1. warwickite-type MgGaO(BO3), calculated at 300 K: r2SCAN meta-GGA lattice contribution to the thermal conductivity parallel to a 6.3 W m-1 K-1, lattice thermal conductivity κl in the b direction 10 W m-1 K-1, κL,c 7.3 W m-1 K-1
2. BaGa2SiSe6 (space group P1, no. 1), calculated at 600 K: r2SCAN+rVV10 lattice contribution to the thermal conductivity parallel to a 0.49 W m-1 K-1, lattice thermal conductivity κl in the b direction 0.53 W m-1 K-1, κL,c 0.49 W m-1 K-1